Calculated properties

- Ca3Al2Cr3O12 (Ia-3d): r2SCANh magnetic moment per formula unit 6.0 μB
- rubidium aluminum tungstate (P2): r²SCAN magnetic moment per formula unit 0.00 μB
- red bronze KMo3O9: PBE+D3 magnetic moment per formula unit 0.00 μB
- VFeO3 (R3): r²SCAN (remark: another spin order may be lower) magnetic moment per formula unit 1.96 μB
- MgSnAsP (I212121): HSE magnetic moment per formula unit 0.00 μB
- KGaF3 (P-31m): r²SCAN magnetic moment per formula unit 0.00 μB
- CsLiHgCl4 (I-4): HSEsol magnetic moment per formula unit 0.00 μB
- IrMn2Al3 (P4/mmm): DFT-LDA (remark: another spin order may be lower) magnetic moment per formula unit 3.39 μB
- CuSn3O4 (Fmm2): rev-vdW-DF2 magnetic moment per formula unit 0.00 μB
- filled skutterudite LaFe4Sb12: revPBE magnetic moment per formula unit 0.99 μB
- Co2Pd2Fe (I4mm): r²SCAN (remark: doubtful: it relaxed to a cell whose proportions differ from the given one's by over 8%; another spin order may be lower) magnetic moment per formula unit 7.60 μB
- Ba3Mn2RuO9 (C2/m): r2SCAN+U magnetic moment per formula unit 0.00 μB
- arsenopyrite iron arsenic sulfide: r2SCAN+rVV10 magnetic moment per formula unit 0.00 μB
- MgRh2Sb (Fm-3m): r²SCAN magnetic moment per formula unit 0.83 μB
- La2SnO (Cmcm): r²SCAN magnetic moment per formula unit 0.00 μB
- Cd3ZnGe2Si2As8 (P-4): r2SCAN+rVV10 magnetic moment per formula unit 0.00 μB